First-principles data

MgZnS2 (Cm); r2SCAN; electron effective mass 0.26 electron masses